DFT results

[r2SCAN] cubic Zr6Zn23B (zirconium zinc boride) in Fm-3m, #225: DOS at the Fermi level = 0.33 per eV per atom
[r2SCAN] cubic SrZn3Ti4O12 (strontium zinc titanium oxide) in Im-3, #204: Pugh's ratio B/G = 1.88, longitudinal sound velocity = 8.39 km s⁻¹, shear sound velocity = 4.68 km s⁻¹, mean sound velocity vm = 5.21 km s⁻¹, ΘD = 710 K, minimum lattice thermal conductivity = 2.1 W/m-K
[r2SCAN+rVV10 and r2SCAN] tetragonal AgInGeSe4 in I-4, #82: dominant Raman mode frequency = 170 cm^-1, area % of the strongest Raman peak = 54, scattering efficiency of the most intense Raman band = 5800 ×10⁻⁹ per cm per sr, summed Raman efficiency ΣS_i (all peaks) = 11000 ×10⁻⁹ per cm per sr, average high-frequency dielectric constant ε∞ = 7.09
[r2SCAN+rVV10] hexagonal CdSe (cadmium selenide) in P6_3mc, #186, T = 300 K: third-order force as a percentage of the second-order force for classical thermal displacements = 25, Γ_4ph as a percentage of Γ_total for heat-carrying phonons = 42, percentage contribution of tunneling to thermal conductivity = 2
[r2SCAN+SOC] rhombohedral AgAuSn intermetallic in R-3m, #166: density of states N(E) averaged over approximately EF ± 0.2 eV = 0.290 states/eV per atom
[r2SCAN] tetragonal Ba6SiGeO2 in I-42m, #121, +3% [110] uniaxial strain, lateral dimensions fixed: average nearest-neighbor distance = 2.875 angstrom, smallest first-neighbour distance of germanium = 3.442 angstrom, maximum first-shell bond length around germanium = 3.838 angstrom
[PBEsol with spin–orbit coupling] orthorhombic BaPdSb2 (barium palladium antimonide) in Cmcm, #63: ħω_max = 22 meV
[r2SCAN] Mo3Si on Si(001), with segregated Sb: interfacial energy = 1.45 J/m²
[r2SCAN] orthorhombic Sr3Zn2Al2 intermetallic in Pbcm, #57: average Bader charge of Sr = 1.26 e, average Bader charge of Zn = -1.04 e, average Bader charge of Al = -0.84 e
[r2SCAN] Zr7NbNi4Pd4Sn8 in Imm2: bulk modulus = 133 GPa
[r2SCAN with HSE06's shift] glassy Ge30As5Se65 (at.%) (remark: a learned potential made the glass; this method failed a lab check: Tauc gap, between like materials): computed Tauc bandgap Eg = 1.545 eV
[r2SCAN] tetragonal YTiAs (yttrium titanium arsenide) in I4/mmm, #139: DOS at the Fermi level = 0.60 per eV per atom
[HSE06] cubic Zr4Rh4SbAs3 in P-43m, #215: average volume per atom = 18.9 Å3/atom
[r2SCAN+U+rVV10] VSiF7 in P-1: E_form = -3.21 eV/atom
[r2SCAN] cubic Co22B6Sb in Fm-3m, #225: volume magnetization μ0M = 1.35 T, degree of spin polarisation at the Fermi energy = -41 %
[r2SCAN] Ca3In2Si3O12 in Ia-3d: E_form = -2.94 eV/atom